DFT results

According to DFT (r2SCAN), InNaO₂ (space group R3m) has a volume of the conventional unit cell (hexagonal axes) of 152.3 Å³ and a number of atoms in the cell of 12.
At the DFT (r2SCAN) level, Au₂La₆Rh (space group P2₁/c) shows a volume of the conventional unit cell of 581.4 Å³ and a number of formula units Z of 2.
According to DFT (r2SCAN), Mg3W2N6 (space group I4/mmm) has a volume of the conventional unit cell (Z = 2) of 265.1 Å³ and a volume per atom of 12.05 Å³.
According to r2SCAN+rVV10, BaH₂SSe (space group P-1) has a volume of the conventional unit cell (10 atoms) of 238.5 Å³ and a volume per atom of 23.85 Å³.
At the hybrid DFT (HSE06) level, GaAs (space group Cmc21) shows a volume of the conventional unit cell of 183.5 Å³ and a number of formula units Z of 4.
According to N12, CaMg₂Pt₂ (space group I4/mmm) has a volume of the conventional unit cell (10 atoms) of 201.6 Å³.
According to DFT (r2SCAN), KMgSb (space group P63/mmc) has a volume of the conventional unit cell of 208.2 Å³ and a number of formula units Z of 2.
According to DFT (r2SCAN), Ba₄Bi₅K₇ (space group I-4) has a volume of the conventional unit cell of 1501 Å³ and a number of formula units Z of 2.
According to r2SCAN+rVV10, Cl₂NbO (space group C2/m) has a volume of the conventional unit cell (Z = 4) of 320.0 Å³ and a volume per atom of 20.00 Å³.
At the vdW-DF2 level, Al3Ga5C2O8 (space group P1) shows a volume of the conventional unit cell of 254.5 Å³ and a number of formula units Z of 1.
At the MACE-MPA-0 (machine-learned potential) level, GeSi₄ (space group R-3m) shows a volume of the conventional unit cell (hexagonal axes) of 628.5 Å³ and a number of formula units Z of 6.
At the DFT (r2SCAN) level, Hf₃N₃O (space group Pm-3m) shows a volume of the conventional unit cell of 86.10 Å³, a number of atoms in the cell of 7 and a volume per atom of 12.30 Å³.
At the MACE-MPA-0 (machine-learned potential) level, B₄GaHf (space group Immm) shows a volume of the conventional unit cell of 117.6 Å³ and a number of formula units Z of 2.
According to r2SCAN+rVV10, Ba2CdThS5 (space group Cmc21) has a volume of the conventional unit cell (36 atoms) of 978.1 Å³.
At the DFT (r2SCAN) level, AuLa₃Mg₃Pd₂ (space group P-62m) shows a volume of the conventional unit cell of 219.6 Å³ and a number of formula units Z of 1.
At the hybrid DFT (HSE06) level, Mn2B (space group I4/mcm) shows a volume of the conventional unit cell of 100.2 Å³ and a number of formula units Z of 4.